Calculated properties

Crystal & Symmetry & Theory & Product of λ and the phonons' mean square energy [meV²] & Logarithmic mean energy of the phonons that couple in r2SCAN, with any correction for spin-orbit coupling [meV] \\
\hline
Cu & Fm-3m & r²SCAN & 55 & 18.7 \\